Computed values

| compound | symmetry | system | measured | functional | remark | E_vac − E_CBM [eV] |
|---|---|---|---|---|---|---|
| AlAs2In2N(100) surface | Imm2 | 5.8 Å film | - | DFT (r2SCAN) | - | 4.59 |
| Ga2AlAsSb2 | Imm2 | (010) surface, 4.2 Å film | - | DFT (PBEsol) | - | 3.90 |
| ordered Mo0.5W0.5S2 | Cm | ultrathin sheet, 3 layers | - | DFT-LDA | doubtful | 4.40 |
| InN(11-20) surface | - | 3.6 Å film | InN (P63mc): surface electron affinity 5.8 eV (approximate value) | HSEsol | - | 4.18 |